## RaFe2Se3 (Pm)
r²SCAN+rVV10 results
volume of the unit cell: 305.6 Å³
number of formula units Z: 2

## tetragonal mercury beryllium sulfide (HgBeS<sub>2</sub>) (I-42d)
r²SCAN+rVV10 results
cell volume V (Z = 4): 303.5 Å³

## MoFeCoSi (F-43m)
PBEsol results
volume of the unit cell (16 atoms): 188.8 Å³

## monoclinic lithium trivanadate (LiV<sub>3</sub>O<sub>8</sub>) (P2<sub>1</sub>/m)
PBE+U results
volume of the conventional unit cell: 283.4 Å³
number of formula units Z: 2
volume per atom: 11.81 Å³

## rhombohedral NaICl<sub>6</sub> (R-3)
vdW-DF-C09 results
conventional cell volume (hexagonal axes, 24 atoms): 604.5 Å³

## tetragonal lanthanum palladium copper antimonide (La<sub>2</sub>Pd<sub>4</sub>CuSb<sub>3</sub>) (P-4m2)
r2SCAN results
volume of the conventional unit cell: 216.8 Å³
number of formula units Z: 1

## rhombohedral VMg<sub>3</sub>O<sub>2</sub>N<sub>2</sub> (R-3m)
r2SCAN results
cell volume (hexagonal axes, Z = 3): 221.8 Å³
volume per atom: 9.240 Å³

## CsPrSiTe4 (P21/m)
r²SCAN+rVV10 results
conventional cell volume: 526.8 Å³
number of formula units Z: 2
volume per atom: 37.63 Å³

## InGaPAs (Cm)
LDA results
cell volume (24 atoms): 563.2 Å³

## MgPb2Se3 (P-3m1)
PBEsol results
unit-cell volume: 154.3 Å³
number of atoms in the cell: 6

## MAX-phase InZr<sub>2</sub>N
HSE06 results
unit-cell volume: 138.4 Å³
number of atoms in the cell: 8

## triclinic indium selenide (InSe<sub>3</sub>) (P1)
r²SCAN+D3(BJ) results
unit cell volume: 232.3 Å³
number of formula units Z: 2